crystal & symmetry & case & method & remark & calculated VBM–CBM gap [eV] \\
\hline
TbEr2YN4 & P2/m & - & r2SCAN & 4f levels left out & 0.44 \\
Pt2NiIn & P4/mmm & - & r2SCAN+SOC & - & 0.00 \\
Co₂Ca₂SiN & #71 & -0.5% biaxial strain in the (010) plane & PBEsol+DMFT & - & 0.00 \\
InZnCsCl₆ & #149 & - & evGW0@r2SCAN & - & 6.93 \\